DFT results

Q: What does MS2 give for VAu (Pm-3m) (remark: doubtful: it includes the strain energy of another functional's geometry)?
A: The energy relative to the P21/m phase is 50.85 meV per atom.